AuCa4 [Pm-3m, no. 221]; r²SCAN; average volume per atom 38.9 Å³/atom